Calculated properties

At the a learned potential level, SrCaMg in P4/nmm (pair: Ca Sr) shows an energy cost of the most favorable two-atom site exchange from a machine learning interatomic potential, in cells relaxed by that potential and not by DFT of 0.08 eV and an energy above the parent crystal of the most favorable other chemical ordering, from a machine-learning interatomic potential in cells optimized by it and not by DFT (smallest cells, or any if clearly below the parent) of 3 meV atom⁻¹.